| Formula | Symmetry | System | Theory | Result | experimental value |
|---|---|---|---|---|---|
| ordered Mg0.2Cd0.8Se | I-4, No. 82 | - | r2SCAN+rVV10 | density 5.17 g/cm³; energy above competing phases 6 meV/atom; cohesive energy 2.93 eV/atom | - |
| Cs2MnCl6 | Fm-3m, No. 225 | double counting: following, kelvin: 600 | PBEsol+DMFT at 600 K, paramagnetic | gap of the paramagnet by DMFT 1.8 eV; paramagnet's largest lasting local moment along one axis by DMFT 3.2 μB | - |
| Li2FeF5 | C2/c | - | r2SCAN+U | net moment 0.00 μB/atom | - |
| B1 BaSe | - | at 8 GPa | GW (G0W0@PBEsol) | calculated smallest direct gap 2.749 eV | BaSe (NaCl structure, Fm-3m) at ambient pressure: smallest direct gap 3.66 eV (2 K, at X) |